Simulation summary

Within r²SCAN+rVV10, telluronevskite (Bi3TeSe2) in P-3m1 is found to have a phonon entropy S_ph(50 K) of 64.2 J/(mol K), a phonon entropy S_ph(100 K) of 141.0 J/(mol K), a phonon entropy S_ph(200 K) of 235.8 J/(mol K), a phonon entropy S_ph(298 K) of 294.0 J/(mol K), a phonon entropy S_ph(600 K) of 397.8 J/(mol K) and a phonon entropy S_ph(1000 K) of 474.0 J/(mol K). Within r²SCAN+U, quasi-harmonic to first order, at constant pressure, with the electrons' part, if any, EuCu3O4 in Pm-3n is found to have a constant-pressure heat capacity C_p at room temperature calculated with r2SCAN+U of 174.4 J/(mol K). Within PBEsol, rhombohedral CaMgTi2O6 in R3 is found to have a mean linear thermal expansivity at room temperature of 7.962 ×10⁻⁶ K⁻¹, a thermodynamic Grüneisen parameter γ_th at room temperature of 1.268, a Cp (300 K) of 190.1 J/(mol K), an entropy at 298.15 K of 165.8 J/(mol K), a ⟨ε_∞⟩ of 4.801 and an orientationally averaged refractive index in the long-wavelength limit of 2.191. Within r²SCAN+rVV10, monoclinic ordered NbTe0.5S1.5 in Pm is found to have a phonon entropy S_ph(50 K) of 7.8 J/(mol K), a phonon entropy S_ph(100 K) of 25.2 J/(mol K), a phonon entropy S_ph(200 K) of 59.4 J/(mol K), a phonon entropy S_ph(298 K) of 84.9 J/(mol K), a phonon entropy S_ph(600 K) of 134.1 J/(mol K) and a phonon entropy S_ph(1000 K) of 171.9 J/(mol K). Within r²SCAN, orthorhombic RhSbO4 in Cmmm is found to have an E above hull of 34 meV/atom, an E_coh of 4.50 eV per atom, a D(E_F) of 0.06 per eV per atom, a bare electronic specific heat coefficient γ of 0.78 mJ/(mol K²), a calculated density of 7.18 g cm⁻³ and a spin-orbit-corrected formation energy per atom of -1.267 eV per atom. a-HfAlSrON (22.2 at.% Hf, 14.3 at.% Al, 5.5 at.% Sr, 31.3 at.% O and 26.7 at.% N) was studied in r²SCAN+rVV10 (remark: a learned potential made the glass), where its lattice vibrational entropy at room temperature equals 2.32 k_B per atom and its zero-point energy (ZPE) equals 73.2 meV/atom. Within PBEsol+DMFT, Co7Pd in P-6m2 is found to have an electronic specific heat coefficient of 135.12 mJ/(mol K²). tetragonal TiVBi in I4/mmm was studied in r²SCAN+rVV10, where its E above hull equals 112 meV/atom, its E_coh equals 4.20 eV per atom, its D(E_F) equals 0.72 per eV per atom, its bare electronic specific heat coefficient γ equals 5.07 mJ/(mol K²), its calculated density equals 7.87 g cm⁻³ and its spin-orbit-corrected formation energy per atom equals -0.045 eV per atom. Within r²SCAN, CaScInGa in P4mm is found to have an E above hull of 91 meV/atom, an E_coh of 3.38 eV per atom, a D(E_F) of 0.49 per eV per atom, a bare electronic specific heat coefficient γ of 4.64 mJ/(mol K²) and a calculated density of 4.84 g cm⁻³. Within r²SCAN, rhombohedral Sc3Cu8Ga in R3m is found to have an E above hull of 70 meV/atom, an E_coh of 4.07 eV per atom, a D(E_F) of 0.56 per eV per atom, a bare electronic specific heat coefficient γ of 15.7 mJ/(mol K²) and a calculated density of 6.92 g cm⁻³. Within PBEsol+DMFT, cubic CrSn in P213 (lattice parameters set to CrGe values) is found to have an electronic specific heat coefficient of 13.024 mJ/(mol K²). Within r²SCAN+U, rhombohedral SrNi(SeO4)2 in R-3 is found to have a phonon entropy S_ph(50 K) of 24 J/(mol K), a phonon entropy S_ph(100 K) of 77 J/(mol K), a phonon entropy S_ph(200 K) of 176 J/(mol K), a phonon entropy S_ph(298 K) of 257 J/(mol K), a phonon entropy S_ph(600 K) of 431 J/(mol K) and a phonon entropy S_ph(1000 K) of 574 J/(mol K).